With r2SCAN and r2SCAN+rVV10, we obtain for zirconium(IV) molybdate in P-3m1, trigonal an ion-clamped dielectric constant of 3.89, an ionic dielectric constant ε_ion of 8.28, a refractive index n of 1.97, a birefringence of 0.164, a reflectance R (hν < E_g) of 0.107 and a high-frequency polarizability α_∞ of 19.7 Å³ per formula unit.
With r2SCAN, we obtain for LiZn₁₃ in Fm-3c, cubic a N_3d(E_F) of Zn in states/(eV·Zn atom) of 0.002.
Calculations on CuGaGeP₃ in C2, monoclinic with a learned potential, harmonic, on a structure that the potential relaxed and DFT didn't yield a lowest Γ-point optical phonon frequency from a machine-learned potential (negative if imaginary) of 23 cm⁻¹, an ω_max(Γ) (MLIP, no LO-TO splitting) of 459 cm⁻¹, a lowest phonon frequency at cell-doubling wavevectors from a machine-learning potential (negative if imaginary) of 11 cm⁻¹, a largest imaginary phonon frequency from a machine-learning potential (given as negative, 0 if none) of 0 cm⁻¹, a highest phonon wavenumber calculated with a machine-learning force field of 463 cm⁻¹ and a mean phonon frequency ⟨ω⟩ (MLIP) of 246 cm⁻¹.
Calculations on HfTiNbIn in P4mm, tetragonal with r2SCAN yield a mass per unit volume of 9.172 g cm⁻³, a mean NN distance of 2.879 Å, a lattice constant a of 3.432 Å, a unit-cell parameter c of 6.672 Å and a mean distance d_avg of the 14 nearest atoms from the In site of 3.189 Å.
Calculations on scheelite calcium tungstate (112) with a rhombohedral RbLaS₂ (0001) overlayer with r2SCAN+rVV10 yield a W_sep of 0.211 J/m2, a shortest interatomic distance across the interface of 2.71 Å and a dipole potential step across the interface of -0.888 eV.
Calculations on a potassium niobate/BaGe₀.₅Zr₀.₅O₃ heterostructure on KNbO₃(001) with a dielectric-dependent hybrid+SOC (remark: this method failed a lab check: barrier for electrons) yield a conduction-band edge of BaGe0.5Zr0.5O3 above that of KNbO3 of 3.009 eV.
With r2SCAN, we obtain for La3Pt8Al in R3m an average Bader charge of La of 1.60 e, an average Bader charge of Pt of -0.75 e and an average Bader charge of Al of 1.19 e.
With r2SCAN, we obtain for LaAu₄Ge₂ in Cmmm, orthorhombic a density of states at the Fermi level of 0.29 per eV per atom.